Computed values

C54 TiSi₂ (space group Fddd), +0.8% biaxial strain in the (100) plane | r2SCAN | longest Ti–X distance (X = first-shell neighbor): 2.803 Å | out-of-plane strain normal to (100): -0.251 %